Simulation summary

Within HSE06, Rb2NiCl5 in I4mm is found to have a volume of the unit cell (16 atoms) of 494.9 Å³. rhombohedral samarium oxide fluoride was studied in r²SCAN, where its cell volume (hexagonal axes, 18 atoms) equals 255.2 Å³. ZrPtCu2 in Cmcm, orthorhombic was studied in PBEsol, where its conventional cell volume (Z = 4) equals 241.9 Å³. chromic arsenite (CrAsO3) in Pnma, orthorhombic was studied in r²SCAN+rVV10, where its cell volume V (20 atoms) equals 208.2 Å³. Within r²SCAN+rVV10, InMo3Se3 in P63/m, hexagonal is found to have a cell volume V (14 atoms) of 307.0 Å³ and a volume per atom of 21.93 Å³. SrCu2Al3 in P6/mmm was studied in r²SCAN, where its unit cell volume (6 atoms) equals 107.5 Å³ and its volume per atom equals 17.91 Å³. Within HSE06, Ta4RhNi in I422, tetragonal is found to have a volume of the unit cell (12 atoms) of 194.0 Å³. Within MS1, Cs2LiRuC6N6 in Fm-3m, cubic is found to have a unit cell volume (64 atoms) of 1257 Å³. epsilon-FeSi-type nickel monosilicide was studied in r²SCAN, where its unit cell volume equals 88.96 Å³, its number of atoms in the cell equals 8 and its volume per atom equals 11.12 Å³. CoPd in R-3m, rhombohedral was studied in MACE-MPA-0 (machine-learned potential), where its volume of the unit cell (hexagonal axes) equals 80.74 Å³ and its number of atoms in the cell equals 6. Within PET-OMat-S (machine-learned potential), Mo2In2C in P63/mmc, hexagonal is found to have a cell volume of 168.4 Å³ and a number of formula units Z of 2. CuSnBi in F-43m, cubic was studied in HSE06, where its cell volume V (Z = 4) equals 294.0 Å³ and its volume per atom equals 24.50 Å³. Al3As2Sb in I-4m2, tetragonal was studied in LDA, where its volume of the conventional unit cell equals 290.9 Å³, its number of formula units Z equals 2 and its volume per atom equals 24.24 Å³. Within PBEsol, HfTi3N2 in Amm2 is found to have a cell volume of 153.6 Å³ and a number of formula units Z of 2. SrAuIn in P-1, triclinic was studied in AM05, where its cell volume V equals 155.8 Å³, its number of atoms in the cell equals 6 and its volume per atom equals 25.97 Å³. Ti2SiAsTe2 in P-4m2, tetragonal was studied in r²SCAN+D3(BJ), where its unit cell volume equals 124.2 Å³, its number of atoms in the cell equals 6 and its volume per atom equals 20.71 Å³. TiTaNbRu3 in Amm2, orthorhombic was studied in PBEsol, where its volume of the unit cell (Z = 2) equals 180.1 Å³ and its volume per atom equals 15.01 Å³. Ru2MoGa in P4/mmm, tetragonal was studied in r²SCAN, where its volume of the conventional unit cell (4 atoms) equals 56.04 Å³. Within r²SCAN, MoReO5 in Amm2, orthorhombic is found to have a unit cell volume (Z = 2) of 178.9 Å³. MnCu2 in Pnma, orthorhombic was studied in PBE, where its volume of the unit cell (12 atoms) equals 150.9 Å³. Within MACE-MPA-0 (machine-learned potential), dipotassium sodium aluminum hexafluoride (K2NaAlF6) in Fm-3m, cubic is found to have a volume of the conventional unit cell (40 atoms) of 564.6 Å³ and a volume per atom of 14.11 Å³. Within PBEsol, SrCa2In4O9 in R32, rhombohedral is found to have a unit-cell volume (hexagonal axes, 48 atoms) of 673.4 Å³. TiTaNbMo6 in P312, trigonal was studied in TM, where its cell volume V (9 atoms) equals 144.4 Å³ and its volume per atom equals 16.05 Å³. rock-salt TiN in Fm-3m was studied in PBE, where its cell volume (Z = 4) equals 76.88 Å³ and its volume per atom equals 9.610 Å³. wolframite-type MgMoO4 in P2/c was studied in HSE06, where its conventional cell volume (12 atoms) equals 130.2 Å³. Within rVV10, C24H10F24N10Co2 in P-1, triclinic is found to have a unit-cell volume (70 atoms) of 814.8 Å³ and a volume per atom of 11.64 Å³. BeCd3Te4 in P-4m2, tetragonal was studied in SevenNet-0 (machine-learned potential), where its cell volume V (Z = 1) equals 259.0 Å³. cubic lanthanum dihydride was studied in r²SCAN, where its volume of the conventional unit cell equals 181.9 Å³ and its number of atoms in the cell equals 12. As2SSe2 in C2/m was studied in rVV10, where its unit cell volume (20 atoms) equals 487.0 Å³ and its volume per atom equals 24.35 Å³. Hf3MnHg2 in P4/nmm was studied in r²SCAN, where its volume of the unit cell equals 241.8 Å³, its number of formula units Z equals 2 and its volume per atom equals 20.15 Å³. SrCaNi10 in Pmmm, orthorhombic was studied in r²SCAN, where its volume of the unit cell (12 atoms) equals 165.2 Å³. Within LAK, PbSbAsO6 in P312, trigonal is found to have a unit cell volume of 126.0 Å³ and a number of atoms in the cell of 9.